Calculated properties

r2SCAN meta-GGA run on monoclinic Pd₃NiSr₄B₄N₄ in Pm, no. 6 finished: magnetic moment per formula unit = 0.00 μB
r2SCAN meta-GGA run on tetragonal Sn₂Mn₂Ca₅Te₃ in I4/mmm, no. 139 finished: net moment per formula unit = 0.00 μB
DFT (PBEsol) run on monoclinic Co₃Ir₃Mo₂ in Pm, no. 6 (remark: other calculations of this phase find no net moment) finished: net moment per formula unit = 1.01 μB
r2SCAN meta-GGA run on Y7B3 in R-3m finished: total magnetic moment per formula unit = 2.13 Bohr magnetons